Cs16F15I [Fm-3m] by r2SCAN meta-GGA => cell volume (128 atoms) 3379 Å³, volume per atom 26.40 Å³
ordered Hf0.5Zr0.5N [P4/mmm] by DFT-LDA => cell volume 45.21 Å³, number of atoms in the cell 4
Cd3PbS3Te [R3m] by r2SCAN meta-GGA => cell volume (hexagonal axes, 24 atoms) 707.2 Å³
CaO4Ru [I41/amd] by HSE06 hybrid DFT => cell volume 357.6 Å³, number of formula units Z 4